Calculated properties

La6SeS5 [C2/m]; r2SCAN+rVV10; distance to the convex hull: 4 meV atom⁻¹; cohesive energy of the solid: 6.05 eV per atom; DOS at the Fermi level: 0.58 per eV per atom; Sommerfeld constant without mass enhancement: 16.3 mJ/(mol K²); crystallographic density Dx: 5.77 g/cm³
ScHfZn [No. 107]; r²SCAN; distance to the convex hull: 75 meV atom⁻¹; cohesive energy of the solid: 4.15 eV per atom; DOS at the Fermi level: 0.84 per eV per atom; Sommerfeld constant without mass enhancement: 5.97 mJ/(mol K²); crystallographic density Dx: 8.05 g/cm³; ΔHf (incl. SOC): -0.198 eV per atom
Rb2CmBr6 [P-3m1]; r2SCAN+rVV10; distance to the convex hull: 111 meV atom⁻¹; cohesive energy of the solid: 3.38 eV per atom; DOS at the Fermi level: 0.67 per eV per atom; Sommerfeld constant without mass enhancement: 1.91 ×10⁻⁴ k_B/K per atom; crystallographic density Dx: 4.84 g/cm³; total magnetization: 6 μB per formula unit
SrPtZn2 [No. 63]; r²SCAN; distance to the convex hull: 12 meV atom⁻¹; cohesive energy of the solid: 3.23 eV per atom; DOS at the Fermi level: 0.47 per eV per atom; Sommerfeld constant without mass enhancement: 4.40 mJ/(mol K²); crystallographic density Dx: 7.96 g/cm³; ΔHf (incl. SOC): -0.601 eV per atom
Sc6Sn2O [P-3m1]; r²SCAN; distance to the convex hull: 6 meV atom⁻¹; cohesive energy of the solid: 4.89 eV per atom; DOS at the Fermi level: 0.56 per eV per atom; Sommerfeld constant without mass enhancement: 11.88 mJ/(mol K²); crystallographic density Dx: 4.84 g/cm³; ΔHf (incl. SOC): -1.160 eV per atom
Ba8Ag2Ga [No. 8]; r²SCAN; distance to the convex hull: 67 meV atom⁻¹; cohesive energy of the solid: 2.38 eV per atom; DOS at the Fermi level: 0.89 per eV per atom; Sommerfeld constant without mass enhancement: 23.2 mJ/(mol K²); crystallographic density Dx: 4.19 g/cm³
full-Heusler Ru2CrAl; r²SCAN; distance to the convex hull: 6 meV atom⁻¹; cohesive energy of the solid: 5.29 eV per atom; DOS at the Fermi level: 0.72 per eV per atom; Sommerfeld constant without mass enhancement: 6.80 mJ/(mol K²); crystallographic density Dx: 8.92 g/cm³
HfFePtAl [No. 216]; r²SCAN; distance to the convex hull: 114 meV atom⁻¹; cohesive energy of the solid: 5.80 eV per atom; DOS at the Fermi level: 0.34 per eV per atom; Sommerfeld constant without mass enhancement: 3.20 mJ/(mol K²); crystallographic density Dx: 12.41 g/cm³; ΔHf (incl. SOC): -0.727 eV per atom
La6P2Te3S [No. 12]; r2SCAN+rVV10; distance to the convex hull: 1 meV atom⁻¹; cohesive energy of the solid: 5.58 eV per atom; DOS at the Fermi level: 0.41 per eV per atom; Sommerfeld constant without mass enhancement: 11.5 mJ/(mol K²); crystallographic density Dx: 6.02 g/cm³; ΔHf (incl. SOC): -1.994 eV per atom
TiNiCu [I4mm]; r²SCAN; distance to the convex hull: 0.0 meV atom⁻¹; cohesive energy of the solid: 4.72 eV per atom; DOS at the Fermi level: 0.43 per eV per atom; Sommerfeld constant without mass enhancement: 3.03 mJ/(mol K²); crystallographic density Dx: 7.46 g/cm³
Zr2VNi [P4/mmm]; r²SCAN; distance to the convex hull: 65 meV atom⁻¹; cohesive energy of the solid: 5.34 eV per atom; DOS at the Fermi level: 1.15 per eV per atom; Sommerfeld constant without mass enhancement: 10.80 mJ/(mol K²); crystallographic density Dx: 6.88 g/cm³
SrTaO3 [No. 127]; r²SCAN; distance to the convex hull: 72 meV atom⁻¹; cohesive energy of the solid: 6.78 eV per atom; DOS at the Fermi level: 0.24 per eV per atom; Sommerfeld constant without mass enhancement: 2.80 mJ/(mol K²); crystallographic density Dx: 8.05 g/cm³; ΔHf (incl. SOC): -3.123 eV per atom
Y3Rh8Cu [No. 160]; r²SCAN; distance to the convex hull: 58 meV atom⁻¹; cohesive energy of the solid: 5.52 eV per atom; DOS at the Fermi level: 0.65 per eV per atom; Sommerfeld constant without mass enhancement: 18.2 mJ/(mol K²); crystallographic density Dx: 9.41 g/cm³
GdTcRhSi2 [No. 119]; r²SCAN; distance to the convex hull: 0.0 meV atom⁻¹; cohesive energy of the solid: 5.95 eV per atom; DOS at the Fermi level: 0.52 per eV per atom; Sommerfeld constant without mass enhancement: 6.15 mJ/(mol K²); crystallographic density Dx: 8.11 g/cm³
Ba3Zn8Al3 [No. 71]; r²SCAN; distance to the convex hull: 80 meV atom⁻¹; cohesive energy of the solid: 2.25 eV per atom; DOS at the Fermi level: 0.46 per eV per atom; Sommerfeld constant without mass enhancement: 15.1 mJ/(mol K²); crystallographic density Dx: 5.36 g/cm³
Sr2MgPd3As4 [No. 115]; r²SCAN; distance to the convex hull: 42 meV atom⁻¹; cohesive energy of the solid: 3.79 eV per atom; DOS at the Fermi level: 0.29 per eV per atom; Sommerfeld constant without mass enhancement: 6.9 mJ/(mol K²); crystallographic density Dx: 6.59 g/cm³